DFT results

Calculations on the Y2In/6H-SiC(000-1) interface with r2SCAN with HSE06 band edges (remark: this method failed its lab check) yield an electron barrier of 2.09 eV and a hole barrier of 0.82 eV.